DFT results

La2CuO4 [Cmce] by r2SCAN → N(E) within ~0.4 eV of EF 0.142 states/eV per atom
monoclinic CaCr2Se4 [P2/m] by r2SCAN → shortest Cr–Se distance 2.52 Å, shortest Ca–Se distance 2.88 Å
Mg3ZnGa3 [C2/m], (20-1) surface by PBEsol → surface energy γ 0.77 J/m²
monoclinic PbAl2GeO6 [C2/c] by r²SCAN shifted to the HSE06 gap → long-wavelength refractive index 1.81, ε_inf 3.27, refractive index at 589 nm 1.84, birefringence in the long-wavelength limit 0.067, birefringence at 589 nm 0.070, Abbe number (νd) 33
tetragonal ordered Mg0.2Cd0.8Te [I-4m2] by r²SCAN+rVV10 → net magnetic moment μ 0.00 μ_B/atom
rhombohedral AcRhH6 [R-3m] by r2SCAN → G 41.8 GPa, Young's modulus 103 GPa, transverse contraction ratio 0.23, ρ 6.89 g/cc, bulk modulus B 64.2 GPa, universal anisotropy index (5G_V/GR + KV/KR − 6) 0.17
tetragonal Na2MnSnTe4 [P-4] by r2SCAN (remark: doubtful: it relaxed to a cell whose proportions differ from the given one's by over 8%) → conduction-band effective mass 1.29 m0
trigonal HfZrNbTe6 [P3m1] by rVV10 → wavenumber of the lowest-lying optical phonon at the Brillouin zone centre (negative if imaginary) 20.39 1/cm
rhombohedral Cd4Zn3S6Se [R3m], at a pressure of 3 GPa by r2SCAN → wavenumber of the lowest-lying optical phonon at the Brillouin zone centre (negative if imaginary) 21.74 1/cm
α-Sn [Fd-3m], +4.5% [001]/[110] shear strain by rev-vdW-DF2 → computed band gap Eg 0.00 eV [observed: unstrained Sn (α, Fd-3m): band gap = 0.0 eV (300 K)]
tetragonal HoB2C2 [P4/mbm] by r2SCAN → bulk elastic modulus 191 GPa
BaSrCuH4F [Ama2] by r²SCAN+rVV10 → E_form -1.20 eV/atom
cubic Rh2CuGa [Fm-3m] by r2SCAN → Rh 4d PDOS at EF (states/eV/Rh atom) 1.15, Cu 3d PDOS at EF (states/eV/Cu atom) 0.60, Ga 4s PDOS at EF (states/eV/Ga atom) 0.035, Ga 4p PDOS at EF (states/eV/Ga atom) 0.15
NbCoIrZn [F-43m] by r2SCAN → E_form -0.39 eV/atom
trigonal CoPd2Te2 [P321], spin-restricted by r2SCAN → V/N 20.1 Å³/atom
hexagonal SrPd5 (10-10) on top of tetragonal TaMoN (001) by r²SCAN+rVV10 → work of separation 2.20 J/m², shortest film–substrate distance 2.29 Å, work function difference (SrPd5 minus TaMoN) 2.58 eV